Compound, Symmetry, Functional, γ_el [mJ/(mol K²)]
V7Rh6, R-3m, PBEsol+DMFT, 64.13